First-principles data

orthorhombic Au<sub>2</sub>SnCO (space group Amm2)
functional: MACE-MPA-0 (machine-learned potential)
unit cell volume: 353.3 Å³
number of formula units Z: 4

monoclinic NbAs<sub>2</sub> (space group C2/m)
functional: PBE
cell volume V (12 atoms): 221.2 Å³

Ca2AuN (space group Cmcm)
functional: r²SCAN
cell volume V: 314.6 Å³
number of atoms in the cell: 16
volume per atom: 19.66 Å³

monoclinic RbCoS<sub>2</sub> (space group C2/c)
functional: r2SCAN+rVV10
volume of the unit cell: 401.3 Å³
number of atoms in the cell: 16
volume per atom: 25.08 Å³